First-principles data

Ca₂LaPt₂PdGe₃ (space group Amm2, orthorhombic) was studied in PBEsol+DMFT, where its electronic heat capacity coefficient γ equals 11.313 mJ/(mol K²).

LaAuZnGe₂ (space group I4̄m2, tetragonal) was studied in r2SCAN meta-GGA, where its energy above hull equals 27 meV/atom, its cohesive energy equals 3.91 eV/atom, its states at Fermi level equals 0.25 per eV per atom, its unenhanced Sommerfeld coefficient equals 2.90 mJ/(mol K²), its density equals 8.94 g/cm³ and its formation energy with spin-orbit coupling equals -0.601 eV/atom.

Within r²SCAN, harmonic, double perovskite Ba₂CaTeO₆ is found to have a ratio of the lowest phonon gap's upper edge to its lower (1 if there is no gap) by r2SCAN of 1.32, a zero-point energy by r2SCAN of 57.7 meV per atom and a vibrational entropy at 298 K by r2SCAN of 242 J/(mol K).

A (101) slab of RbCo₂Se₂ (space group I4/mmm, tetragonal) (11.0-Å-thick slab) was studied in PBEsol+DMFT, where its electronic heat capacity coefficient γ equals 33.990 mJ/(mol K²).

Within r2SCAN meta-GGA, FeAl₂ (space group Pnma, orthorhombic) is found to have an energy above hull of 56 meV/atom, a cohesive energy of 4.14 eV/atom, a states at Fermi level of 0.41 per eV per atom, an unenhanced Sommerfeld coefficient of 2.91 mJ/(mol K²) and a density of 4.60 g/cm³.

Gd₄Zn₃Si₅ (space group Pmm2, orthorhombic) was studied in r2SCAN meta-GGA, where its energy above hull equals 0.0 meV/atom, its cohesive energy equals 4.35 eV/atom, its states at Fermi level equals 0.27 per eV per atom, its unenhanced Sommerfeld coefficient equals 7.7 mJ/(mol K²) and its density equals 6.80 g/cm³.

melt-quenched amorphous 56ZrO₂·44HfO₂ was studied in r²SCAN+rVV10 (remark: a learned potential made the glass), where its vibrational entropy at 300 K equals 2.33 k_B per atom and its zero-point energy equals 67.9 meV/atom.

Ba₂AuIn₅ (space group Cmcm, orthorhombic) was studied in r2SCAN meta-GGA, where its energy above hull equals 49 meV/atom, its cohesive energy equals 3.02 eV/atom, its states at Fermi level equals 0.37 per eV per atom, its unenhanced Sommerfeld coefficient equals 6.96 mJ/(mol K²), its density equals 7.21 g/cm³ and its formation energy with spin-orbit coupling equals -0.587 eV/atom.